Computed values

crystal	space group	system	method	remark	result
cubic zinc monoselenide	-	-	r2SCAN with HSE06 band edges	-	p type limit above valence band -0.47 eV; n type limit below conduction band -0.15 eV
Y2CrZnAs2O2	No. 115	-	r2SCAN + spin-orbit coupling	-	orbital moments (spins along c, As) 0.002 μB; orbital moments (spins along a, As) 0.003 μB
Na3RuH7	No. 136	electrons as charge carriers	HSE06 + spin-orbit coupling	-	Seebeck coefficient at 900 K (doping 1e+18 per cm³) -673 μV/K; Seebeck coefficient at 900 K (doping 1e+19 per cm³) -475 μV/K; Seebeck coefficient at 900 K (doping 1e+20 per cm³) -278 μV/K; Seebeck coefficient at 900 K (doping 1e+21 per cm³) -104 μV/K
Cs4HSeCl	I4mm	-	r2SCAN+rVV10	-	hole mass (in the ab plane) 1.5 m_e
InGa3N4	P3m1	N on Ga's site, site 1b at 1/3 2/3 0.74, in equilibrium with the phases into which the crystal would decompose	r2SCAN with HSE06 band edges	further charges may be stable	formation energy with Fermi level in mid gap 5.78 eV
brownmillerite Sr2In2O5	-	+1.6% (100) biaxial strain	MS-PBEl	-	calculated smallest direct gap 1.270 eV
Zr2InTe4	No. 10	-	GGA-PBEsol	-	energy of formation -0.74 eV per atom
P-3m1 PtTe2(0001) on P-421m BaSe3(101)	-	-	r2SCAN+rVV10	this method failed a lab check: work of separation	work of separation 0.43 J/m²
La6Bi2As3Te	C2/m	-	r2SCAN+rVV10	-	calculated band gap with spin-orbit coupling 0.00 eV
SrMgO2	No. 129	-	G0W0+BSE	-	refractive index at 589 nm with excitons 1.925
Mn2VS6	No. 12	-	r2SCAN+rVV10	-	plasma frequency 1.94 eV; rms Fermi velocity 2.43 ×10⁵ m/s; resistivity times mean free path 35.2 ×10⁻¹⁶ Ω m²; lowest plasma frequency 0.19 eV; highest plasma frequency 2.49 eV; resistivity times mean free path along best axis 22.1 ×10⁻¹⁶ Ω m²
MgFeF4	No. 65	-	r2SCAN+U	-	net moment 0.00 μB per atom
Rb2(C6HO4Cl2)2(C6H2O4Cl2)·6H2O	No. 2	-	r2SCAN+rVV10	-	field gradient Vzz (Rb) -3.24 ×10²¹ V/m²; field gradient's asymmetry (Rb) 0.88; quadrupole coupling size (Rb) 10.5 MHz; highest NQR line (Rb) 5.87 MHz
BaGa2Te2S2	No. 66	-	HSE	-	calculated band gap 2.15 eV
trisilver arsenate	No. 218	p-type carriers	r2SCAN + spin-orbit coupling	The undoped crystal's own electrons and holes change the coefficient by 10 μV/K or more up to 10²⁰ per cm³ at 300 K, up to 10²⁰ at 600 K and up to 10²¹ at 900 K, and the second set's often at heavier doping and lower temperature too. Those values, of which some even have their sign reversed, hang on the gap, and on giving electrons and holes the same relaxation time. r2SCAN usually makes a gap too narrow. HSE06 gives these bands a gap of 1.23 eV	Seebeck coefficient at 900 K (doping 1e+18 per cm³) -88 μV/K; Seebeck coefficient at 900 K (doping 1e+19 per cm³) -85 μV/K; Seebeck coefficient at 900 K (doping 1e+20 per cm³) -40 μV/K; Seebeck coefficient at 900 K (doping 1e+21 per cm³) 157 μV/K
Ga2SnO4	No. 40	-	r²SCAN	-	volume 14.9 Å³ per atom
Cr2CoPt9	No. 123	-	r²SCAN	-	electrons per atom (filled shells, Cr 3d) 4.9; band centre from the Fermi level (filled shells, Cr 3d) -2.21 eV; electrons per atom (filled shells, Co 3d) 7.5; band centre from the Fermi level (filled shells, Co 3d) -2.81 eV; electrons per atom (filled shells, Pt 5d) 9.0; band centre from the Fermi level (filled shells, Pt 5d) -3.66 eV
KVBr4	No. 2	-	r2SCAN+U+rVV10	-	calculated band gap 1.13 eV
InTi5Te8	No. 12	-	r2SCAN+rVV10	-	plasma frequency 1.22 eV; rms Fermi velocity 2.09 ×10⁵ m/s; resistivity times mean free path 75.3 ×10⁻¹⁶ Ω m²; lowest plasma frequency 0.51 eV; highest plasma frequency 1.93 eV; resistivity times mean free path along best axis 32.1 ×10⁻¹⁶ Ω m²
MgVF6	C2	-	r2SCAN+U	-	electrons per atom (filled shells, V 3d) 2.7; band centre from the valence band top (filled shells, V 3d) -4.21 eV; electrons per atom (filled shells, F 2p) 5.6; band centre from the valence band top (filled shells, F 2p) -4.16 eV
PdNi5	P-62m	-	GGA-PBEsol	-	elastic constant C13 153.0 GPa; elastic constant C33 357.9 GPa; elastic constant C44 58.78 GPa; largest spin moment on one atom 0.703 μB; Poisson's ratio (Hill average) 0.348; longitudinal speed of sound in a polycrystal 5.688 km/s
Mg3Ni20B6	No. 225	-	r²SCAN	-	density 7.60 g/cm³; energy above competing phases -10 meV/atom; cohesive energy 4.96 eV/atom; states at Fermi level 0.46 per eV per atom
Ac2PaNpN6	P21/c	-	r²SCAN	-	field gradient Vzz (Ac) -19.9 ×10²¹ V/m²; field gradient's asymmetry (Ac) 0.05
Ba6Al5N	No. 167	-	r²SCAN	-	field gradient Vzz (Ba) -8.09 ×10²¹ V/m²; field gradient's asymmetry (Ba) 0.55; quadrupole coupling size (Ba) 46.2 MHz; highest NQR line (Ba) 24.2 MHz; field gradient Vzz (N) 0.98 ×10²¹ V/m²; field gradient's asymmetry (N) 0.00
Ni8N	Fm-3m	spins alternating (001) planes	TASK	-	calculated band gap 0.00 eV
Co(0001) coating on baryte-type BaSO4(100)	-	-	r2SCAN+rVV10 with HSE06 band edges	-	electron barrier 3.19 eV
La4Sb2N2Se	No. 12	-	r2SCAN+rVV10	-	plasma frequency 1.19 eV; rms Fermi velocity 3.14 ×10⁵ m/s; resistivity times mean free path 115 ×10⁻¹⁶ Ω m²; lowest plasma frequency 0.83 eV; highest plasma frequency 1.52 eV; resistivity times mean free path along best axis 76.5 ×10⁻¹⁶ Ω m²
TmFe2Si2	No. 139	(101)-oriented surface, outermost layer half a layer of Tm, subsurface Fe	r²SCAN	-	tensile surface stress averaged over directions -0.1 N/m
TlBe2(BO3)F2	No. 155	-	r²SCAN	-	electronic permittivity 2.67; ionic permittivity 7.21; refractive index 1.63; birefringence 0.052; reflectance below the gap 0.058; electronic polarisability 9.54 Å³ per formula unit
Y6MoO12	R-3	-	r²SCAN	-	mean Bader basin volume (Y) 12.4 Å³; mean Bader basin volume (Mo) 8.6 Å³; mean Bader basin volume (O) 14.4 Å³
YFe2C6	No. 191	cell parameters taken from YFe2O6	HSE	-	net moment 0.80 μB per atom
Ti6VO12	No. 1	-	r2SCAN+U	-	calculated band gap 0.56 eV